First-principles data

Calculations on Ba3Rh2O9 (R-3c) (at 600 K) with r2SCAN yield a frequency below which heat is carried (50%) of 46 cm-1 and a frequency below which heat is carried (90%) of 172 cm-1.
With r²SCAN+rVV10, we obtain for MgIn₂SnBr₆ (No. 146) an electrons per atom (filled shells, In 5s) of 2.0, a band centre from the valence band top (filled shells, In 5s) of -2.16 eV, an electrons per atom (filled shells, In 5p) of 0.8, an electrons per atom (filled shells, Sn 5s) of 2.0, a band centre from the valence band top (filled shells, Sn 5s) of -4.82 eV and an electrons per atom (filled shells, Sn 5p) of 1.4.
With r2SCAN, we obtain for MgHfTi (No. 129) a sizes of spin moments (with spin-orbit coupling, Ti) of 0.32 μB.
Calculations on Sc₂GeTe₄(1 0 0) (No. 119) (8.7 Å slab) with PBEsol yield a surface electron affinity of 4.21 eV.
Calculations on LaEuAu₂ (No. 11) with r2SCAN yield a nearest neighbours (Au–Au) of 3.02 Å, a nearest neighbours (Eu–Au) of 3.13 Å and a nearest neighbours (La–Au) of 3.15 Å.
Calculations on ScMgAuZn (No. 216) with r2SCAN yield a mean Bader basin volume (Sc) of 11.3 Å³, a mean Bader basin volume (Mg) of 6.0 Å³, a mean Bader basin volume (Au) of 31.9 Å³ and a mean Bader basin volume (Zn) of 22.2 Å³.
With r2SCAN, we obtain for SrCa₂Pt₂ (No. 127) an electrons per atom (filled shells, Pt 5d) of 9.5 and a band centre from the Fermi level (filled shells, Pt 5d) of -2.71 eV.
Calculations on ReMoS₃Te (No. 156) (P = 6 GPa) with optB88-vdW yield a volume of 18.3 Å³/atom.
With r²SCAN+rVV10 with HSE06 band edges, we obtain for R-3m RbLuSe2(10-14) on Pnnm InS(010) a valence offset (film less substrate) of 0.26 eV and a conduction offset (film less substrate) of 1.03 eV.
With r2SCAN, we obtain for Nb₃AlB₄ (No. 47) an elastic constant (C11) of 505 GPa, an elastic constant (C12) of 145 GPa, an elastic constant (C13) of 128 GPa, an elastic constant (C22) of 401 GPa, an elastic constant (C23) of 172 GPa and an elastic constant (C33) of 337 GPa.
With HSE06, we obtain for Ga₅N₄P (No. 44) a volume of 12.8 Å³/atom.
With r2SCAN, we obtain for K₇SrY₂B₁₅O₃₀ (No. 155) an electrons per atom (filled shells, O 2p) of 5.0 and a band centre from the valence band top (filled shells, O 2p) of -2.44 eV.
With r²SCAN+rVV10, we obtain for Mg₄In₁₄Sb₁₇ (No. 8) a net magnetic moment of 0.00 μB/atom.
Calculations on N_{O} in rock-salt CaO (No. 225) with r²SCAN with HSE06 band edges yield a zero phonon line (electron capture at charge 0) of 2.86 eV, a relaxation energy (electron capture at charge 0) of 0.83 eV, a mean phonon energy (electron capture at charge 0) of 54 meV, a lower bound on the Huang Rhys factor (electron capture at charge 0) of 15.3 and an emission peak if radiative (electron capture at charge 0) of 2.02 eV.
With r2SCAN, we obtain for CoRhIrPt (P4mm) a bulk modulus of 270 GPa.
Calculations on W₂O₅ (No. 65) with r²SCAN+U yield a plasma frequency of 3.50 eV, a rms Fermi velocity of 7.48 ×10⁵ m/s, a resistivity times mean free path of 32.0 ×10⁻¹⁶ Ω m², a lowest plasma frequency of 0.67 eV, a highest plasma frequency of 5.62 eV and a resistivity times mean free path along best axis of 13.0 ×10⁻¹⁶ Ω m².
With r²SCAN+rVV10, we obtain for Vac_{Pd}× (next to 1 Au, 8 Pd and 3 Pt) in PtPd₆Au₂ (No. 12) (36-atom simulation cell) a density of states within about 0.4 eV of the Fermi level of 1.311 states/eV per atom.
With r2SCAN, we obtain for Nb₂Ru₅CuB₂ (No. 127) a mean Bader charge (Nb) of 1.40 e, a mean Bader charge (Ru) of -0.44 e, a mean Bader charge (Cu) of -0.03 e and a mean Bader charge (B) of -0.28 e.
With r2SCAN, we obtain for Ti4IrAu (P4/mmm) a shear modulus of 76.7 GPa, a Young's modulus of 199 GPa, a Poisson ratio of 0.30, a density of 9.94 g/cm³, a hydrostatic bulk modulus of 163 GPa and a universal anisotropy index of 1.1.
With HSE06, we obtain for La₂Au₄Zn₂AlGa (No. 21) a density of states within about 0.4 eV of the Fermi level of 0.523 states/eV per atom and an energy of mixing from LaAu2ZnAl and LaAu2ZnGa in the I-4m2 structure of -1.784 meV/atom.
With r2SCAN, we obtain for SrScIn (No. 129) a reflectance (450 nm) of 50 %, a reflectance (550 nm) of 45 %, a reflectance (633 nm) of 47 % and a reflectance (650 nm) of 47 %.
With r2SCAN, we obtain for ErNbO₄ (No. 15) (calculated at 600 K) a frequency below which heat is carried (50%) of 71 cm-1 and a frequency below which heat is carried (90%) of 385 cm-1.
With PBEsol, we obtain for NbTi₅C₃N₃ (No. 99) a formation energy of -1.37 eV/atom.
With phonons alone in r²SCAN, at 300 K, we obtain for Zr₄InC₃ (No. 194) (spin-orbit: if heavy) a phonon-limited resistivity at 300 K in r2SCAN, with any correction for spin-orbit coupling of 23.19 μΩ cm and a mean free path of electrons at 300 K in r2SCAN, with any correction for spin-orbit coupling of 12.2 nm.
With r2SCAN, we obtain for K2Cu2ThS4 (C2/m) (at 300 K) a lattice thermal conductivity of 1.6 W/(m K), an isotopically pure lattice thermal conductivity of 1.6 W/(m K), a lattice thermal conductivity in 100 nm grains of 1.3 W/(m K), a lattice thermal diffusivity of 0.94 mm²/s, an isochoric heat capacity of 1.69 MJ/(m³ K) and a heat capacity weighted anharmonic linewidth percent of frequency of 6.0.
With HSE06, we obtain for Be₂SnSiAs₄(1 0 1) (No. 82) (As-terminated, with Be and As beneath, from the bulk band edges) a surface ionization energy of 5.12 eV.
Calculations on MgCd₂O₃ (No. 164) with r2SCAN yield a mean Bader basin volume (Mg) of 4.8 Å³, a mean Bader basin volume (Cd) of 13.5 Å³ and a mean Bader basin volume (O) of 13.0 Å³.
With r2SCAN, we obtain for Vac_{Pd}× (site 2 of 5) in MgPd₁₄In (No. 123) (32-atom simulation cell) a mean outward shift of the defect site's first shell of neighbours of -0.034 Å and a largest shift of a host atom of 0.047 Å.
Calculations on AgCu₂GaTe₄ (No. 121) with rVV10 yield a density of states within about 0.2 eV of the Fermi level of 0.584 states/eV per atom.
Calculations on Lu₂Cu₂O₅ (No. 33) with r2SCAN yield a calculated least direct gap of 1.49 eV.
Calculations on NbVB4 (Immm) with r2SCAN yield a field gradient Vzz (Nb) of 3.39 ×10²¹ V/m², a field gradient's asymmetry (Nb) of 0.14, a quadrupole coupling size (Nb) of 26.2 MHz, a highest NQR line (Nb) of 4.37 MHz, a field gradient Vzz (V) of 1.88 ×10²¹ V/m² and a field gradient's asymmetry (V) of 0.45.
With DD-r²SCANH with spin-orbit coupling, we obtain for Ba2ZrS4 (I4/mmm) (on the r2SCAN+rVV10 structure) a calculated least direct gap of 1.84 eV.